Simulation summary

Within DFT (r2SCAN), La5Zn2Sn5 in C2/m is found to have a Sn 5s electron count per atom (filled states) of 1.4, a DOS-weighted average of E − E_F over occupied Sn 5s states of -7.20 eV, a Sn 5p electron count per atom (filled states) of 3.0 and a DOS-weighted average of E − E_F over occupied Sn 5p states of -1.86 eV.

Within DFT (r2SCAN), Zr2Pd8Si in Immm is found to have a Zr 4d electron count per atom (filled states) of 2.8, a DOS-weighted average of E − E_F over occupied Zr 4d states of -2.96 eV, a Pd 4d electron count per atom (filled states) of 9.3, a DOS-weighted average of E − E_F over occupied Pd 4d states of -3.34 eV, a Si 3p electron count per atom (filled states) of 2.8 and a DOS-weighted average of E − E_F over occupied Si 3p states of -4.16 eV.

Within DFT (r2SCAN), Sr2MgGeN in P4/mmm is found to have a Ge 4s electron count per atom (filled states) of 1.8, a DOS-weighted average of E − E_F over occupied Ge 4s states of -7.25 eV, a Ge 4p electron count per atom (filled states) of 3.9, a DOS-weighted average of E − E_F over occupied Ge 4p states of -0.80 eV, a N 2p electron count per atom (filled states) of 4.9 and a DOS-weighted average of E − E_F over occupied N 2p states of -1.89 eV.

Within DFT (r2SCAN), La2In3 in P4/mbm is found to have an In 5p electron count per atom (filled states) of 2.1 and a DOS-weighted average of E − E_F over occupied In 5p states of -1.90 eV.